DFT results

La3Cu4Ga4 (space group No. 71) by r2SCAN => average Bader volume of La 23.2 Å3, average Bader volume of Cu 18.4 Å3, average Bader volume of Ga 21.2 Å3
In3GaO6 (space group Ia-3) by r2SCAN => average Bader volume of In 12.2 Å3, average Bader volume of Ga 7.6 Å3, average Bader volume of O 13.0 Å3
C10H6O2N2F6 (space group No. 2) by r2SCAN+rVV10 => average Bader volume of C 7.7 Å3, average Bader volume of H 4.5 Å3, average Bader volume of O 16.5 Å3, average Bader volume of N 12.9 Å3, average Bader volume of F 14.4 Å3
SrFe2(PO4)2·2H2O (space group C2/m) by r2SCAN+U => average Bader volume of Sr 17.4 Å3, average Bader volume of Fe 9.4 Å3, average Bader volume of H 1.5 Å3, average Bader volume of P 2.8 Å3, average Bader volume of O 14.2 Å3
La2WO6 (space group No. 19) by r2SCAN => average Bader volume of La 18.7 Å3, average Bader volume of W 8.7 Å3, average Bader volume of O 14.6 Å3
Sr3Pd4Zn4 (space group Immm) by r2SCAN => average Bader volume of Sr 19.5 Å3, average Bader volume of Pd 27.2 Å3, average Bader volume of Zn 18.9 Å3
C8H15ClN4O3 (space group P-1) by r2SCAN+rVV10 => average Bader volume of C 8.9 Å3, average Bader volume of H 4.0 Å3, average Bader volume of O 17.9 Å3, average Bader volume of N 13.5 Å3, average Bader volume of Cl 33.7 Å3
Tb2Co7B3 (space group No. 191) by r2SCAN => average Bader volume of Tb 14.8 Å3, average Bader volume of Co 11.9 Å3, average Bader volume of B 8.3 Å3
Rb4CePm3S8 (space group R-3m) by r2SCAN+rVV10 => average Bader volume of Rb 27.8 Å3, average Bader volume of Ce 20.5 Å3, average Bader volume of Pm 18.7 Å3, average Bader volume of S 34.2 Å3
Na3GaBr4 (space group No. 65) by r2SCAN+rVV10 => average Bader volume of Na 9.7 Å3, average Bader volume of Ga 23.0 Å3, average Bader volume of Br 40.9 Å3
HfNiB4 (space group Pbam) by r2SCAN => average Bader volume of Hf 11.3 Å3, average Bader volume of Ni 9.2 Å3, average Bader volume of B 7.9 Å3
C16H12CoO6 (space group No. 14) by r2SCAN+rVV10 => average Bader volume of Co 9.2 Å3, average Bader volume of H 6.2 Å3, average Bader volume of C 9.6 Å3, average Bader volume of O 13.5 Å3